{"compound": "BaCaCoWO6", "space_group": "F-43m", "method": "r2SCAN", "cell volume V [Å³]": 502.1, "number of formula units Z": 4}
{"compound": "Ag3Ta4O12", "space_group": "Im-3, cubic", "method": "r2SCAN", "cell volume V [Å³]": 471.2, "number of formula units Z": 2}
{"compound": "BaMnO2", "space_group": "Ima2", "method": "r2SCAN", "cell volume V [Å³]": 273.4, "number of formula units Z": 4, "volume per atom [Å³]": 17.09}
{"compound": "Li4TiO4", "space_group": "Cmcm", "method": "rigid-ion Morse (force field)", "cell volume V [Å³]": 364.7, "number of formula units Z": 4}
{"compound": "Rb2PdF2I2", "space_group": "Pmm2, orthorhombic", "method": "PBEsol", "cell volume V (Z = 1) [Å³]": 212.5}
{"compound": "α-P4S3", "space_group": "Pnma", "method": "PBE", "cell volume V [Å³]": 1935, "number of formula units Z": 8, "volume per atom [Å³]": 34.55}
{"compound": "HfZr2AlC4", "space_group": "Pmmm, orthorhombic", "method": "r2SCAN", "cell volume V [Å³]": 98.38, "number of atoms in the cell": 8, "volume per atom [Å³]": 12.30}
{"compound": "La4Sn2I3", "space_group": "P-3m1, trigonal", "method": "r²SCAN+rVV10", "cell volume V (9 atoms) [Å³]": 341.9, "volume per atom [Å³]": 37.99}
{"compound": "HfTi3C2N2", "space_group": "R-3m", "method": "OFR2", "cell volume V (hexagonal axes, 24 atoms) [Å³]": 247.7}
{"compound": "W4SiC3", "space_group": "Fmm2, orthorhombic", "method": "OFR2", "cell volume V (32 atoms) [Å³]": 373.0}
{"compound": "Bi2In2Sb2Te9", "space_group": "C2/m, monoclinic", "method": "r²SCAN+D3(BJ)", "cell volume V [Å³]": 993.3, "number of atoms in the cell": 30}
{"compound": "rhombohedral CdSnO3", "method": "MACE-MPA-0 (machine-learned potential)", "cell volume V (hexagonal axes) [Å³]": 405.8, "number of formula units Z": 6}
{"compound": "TlAg2TcCl8", "space_group": "P-1, triclinic", "method": "r²SCAN+rVV10", "cell volume V [Å³]": 289.4, "number of atoms in the cell": 12}
{"compound": "ScNb2B6", "space_group": "P6/mmm", "method": "r2SCAN", "cell volume V [Å³]": 84.24, "number of formula units Z": 1}
{"compound": "MgZrRuAg", "space_group": "P4mm, tetragonal", "method": "TM", "cell volume V (4 atoms) [Å³]": 70.56, "volume per atom [Å³]": 17.64}
{"compound": "BiCl3", "space_group": "Pnnm, orthorhombic", "method": "r²SCAN+D4", "cell volume V (Z = 4) [Å³]": 481.3}
{"compound": "Cs2KCrBrCl5", "space_group": "I4mm", "method": "r2SCAN", "cell volume V [Å³]": 623.6, "number of atoms in the cell": 20, "volume per atom [Å³]": 31.18}
{"compound": "Mn2Zn5Ga", "space_group": "Pbam, orthorhombic", "method": "r2SCAN", "cell volume V (16 atoms) [Å³]": 221.1}
{"compound": "SrPdAuGe2", "space_group": "F222, orthorhombic", "method": "HSE06", "cell volume V (Z = 4) [Å³]": 412.7, "volume per atom [Å³]": 20.64}
{"compound": "Ta2CSi", "space_group": "Pmc21", "method": "PBEsol", "cell volume V [Å³]": 109.4, "number of formula units Z": 2}
{"compound": "W3CrO12", "space_group": "Pmm2, orthorhombic", "method": "r2SCAN", "cell volume V (Z = 1) [Å³]": 217.0, "volume per atom [Å³]": 13.56}
{"compound": "Rh7Zn", "space_group": "Fm-3m, cubic", "method": "r2SCAN", "cell volume V (32 atoms) [Å³]": 437.1}
{"compound": "BaTa2S6", "space_group": "P-31m, trigonal", "method": "BLYP", "cell volume V (9 atoms) [Å³]": 256.4}
{"compound": "ThNBr", "space_group": "P4/nmm", "method": "r²SCAN+D3(BJ)", "cell volume V [Å³]": 127.5, "number of atoms in the cell": 6}
{"compound": "HfZr2N3", "space_group": "P-3m1, trigonal", "method": "r2SCAN", "cell volume V [Å³]": 71.45, "number of formula units Z": 1}
{"compound": "La2PtZnGe2", "space_group": "P-6m2, hexagonal", "method": "PET-OMAD-S (machine-learned potential)", "cell volume V (6 atoms) [Å³]": 134.9}
{"compound": "Ge2ZrTiO8", "space_group": "Pmm2, orthorhombic", "method": "PBEsol", "cell volume V [Å³]": 133.8, "number of atoms in the cell": 12, "volume per atom [Å³]": 11.15}
{"compound": "Na2ZnGeO4", "space_group": "Pc, monoclinic", "method": "r²SCAN+rVV10", "cell volume V (16 atoms) [Å³]": 209.0, "volume per atom [Å³]": 13.06}
{"compound": "Mg4Sc5Rh", "space_group": "P4/mmm, tetragonal", "method": "r²SCAN+rVV10", "cell volume V (Z = 1) [Å³]": 219.2}
{"compound": "Tl2CoGe2O6", "space_group": "C222_1, orthorhombic", "method": "PBE+U", "cell volume V [Å³]": 747.6, "number of atoms in the cell": 44}
{"compound": "Ga4B2N3Sb3", "space_group": "Cm, monoclinic", "method": "r2SCAN", "cell volume V [Å³]": 405.7, "number of atoms in the cell": 24, "volume per atom [Å³]": 16.90}
{"compound": "hexagonal YPO4", "method": "r2SCAN", "cell volume V (Z = 3) [Å³]": 255.8}